S [R-3] | r²SCAN+D3(BJ) | unit-cell volume (hexagonal axes) 415.9 Å³ | number of atoms in the cell 18
Sc5Hf3N8 [#166] | r²SCAN | volume of the unit cell (hexagonal axes, 48 atoms) 548.6 Å³
TiCu2Ga [#216] | HSE06 | unit cell volume 218.1 Å³ | number of formula units Z 4
Ba2TlBi2 [Immm] | r²SCAN | volume of the conventional unit cell (10 atoms) 399.5 Å³
AuAg [#51] | r²SCAN | unit-cell volume (4 atoms) 69.68 Å³
Cs3La2LuS6 [C2/m] | PET-OMat-S (machine-learned potential) | conventional cell volume 753.7 Å³ | number of atoms in the cell 24
ZrGePbO6 [#3] | PET-OMAD-S+D3(BJ) (machine-learned potential) | unit-cell volume (9 atoms) 194.9 Å³
Pd3TeSSe4 [P3m1] | LDA | cell volume 170.5 Å³ | number of formula units Z 1 | volume per atom 18.94 Å³
cinnabar-type HgSe [P3221] | PBE+D3(BJ) | unit cell volume 155.5 Å³ | number of formula units Z 3
W2CoCu [#25] | BEEF-vdW | cell volume 54.69 Å³ | number of formula units Z 1
PNi2GaO6 [R3] | HSE06 | volume of the conventional unit cell (hexagonal axes, 30 atoms) 268.0 Å³
GaAl5N5As [#8] | PBEsol | unit cell volume (Z = 2) 293.7 Å³
In2CrO6 [#121] | PBEsol | volume of the unit cell (18 atoms) 220.3 Å³
InAl3P2As2 [Cm] | GFN1-xTB (tight binding) | conventional cell volume 360.9 Å³ | number of formula units Z 2 | volume per atom 22.56 Å³
Ti3MoZn2 [Cmmm] | SevenNet-l3i5 (machine-learned potential) | cell volume (Z = 2) 189.1 Å³
NiAu2Zn [#99] | PBEsol | cell volume V 57.40 Å³ | number of atoms in the cell 4
CSi2 [P3m1] | r²SCAN | unit cell volume 153.3 Å³ | number of atoms in the cell 12
LuScO2BrCl [#25] | r²SCAN+D3(BJ) | volume of the conventional unit cell (6 atoms) 122.5 Å³
NbOBr2 [C2] | r²SCAN+D3(BJ)-ATM | cell volume V 371.0 Å³ | number of atoms in the cell 16 | volume per atom 23.19 Å³
CaAl2ThO6 [#31] | r²SCAN | volume of the conventional unit cell (Z = 2) 209.8 Å³ | volume per atom 10.49 Å³
BeCuAgCl4 [#82] | M06-SX | unit cell volume 315.6 Å³ | number of formula units Z 2
chalcopyrite CdGeP2 [I-42d] | LDA | unit cell volume (Z = 4) 348.0 Å³ | volume per atom 21.75 Å³
YZrPd2 [#123] | r²SCAN | conventional cell volume 80.92 Å³ | number of atoms in the cell 4
Pb6SSe4Te [#156] | PBEsol | volume of the unit cell (12 atoms) 344.5 Å³
Au2CdZn [#123] | PBEsol | volume of the unit cell (4 atoms) 66.77 Å³
CaFeAl4 [#51] | r²SCAN | cell volume V (Z = 2) 213.4 Å³
W3VN4 [#42] | r²SCAN | cell volume V (Z = 8) 630.8 Å³
LiAgTa2O6 [#155] | MACE-MPA-0 (machine-learned potential) | unit cell volume (hexagonal axes) 354.0 Å³ | number of formula units Z 3 | volume per atom 11.80 Å³
Si5Ge11 [#156] | LDA | unit cell volume (16 atoms) 336.2 Å³
NiMn2VO6 [#1] | r²SCAN+U+rVV10 | unit cell volume (Z = 1) 98.90 Å³ | volume per atom 9.890 Å³
Pd6Au3H [Pmmn] | r²SCAN | cell volume 291.8 Å³ | number of formula units Z 2
Ti3Si5C8 [#156] | r²SCAN | cell volume V (Z = 1) 181.8 Å³